{"compound": "Sc₅Ti₃N₈", "space_group": "No. 166", "system": "element: Ti", "method": "r2SCAN, harmonic, at constant volume", "r²SCAN-calculated harmonic lattice heat capacity C_v at 298 K [J/(mol K)]": 294}
{"compound": "geikielite (MgTiO3)", "space_group": "R-3", "method": "r2SCAN, harmonic, at constant volume", "r²SCAN-calculated harmonic lattice heat capacity C_v at 298 K [J/(mol K)]": 90.5, "experiment": "heat capacity = 91.88 J/(mol K) (298 K)"}
{"compound": "Ni₂GaO₄", "space_group": "No. 227", "method": "r2SCAN, harmonic, at constant volume", "r²SCAN-calculated harmonic lattice heat capacity C_v at 298 K [J/(mol K)]": 137.2}
{"compound": "TiTaPd₆", "space_group": "No. 194", "method": "r2SCAN, harmonic, at constant volume", "r²SCAN-calculated harmonic lattice heat capacity C_v at 298 K [J/(mol K)]": 190.4}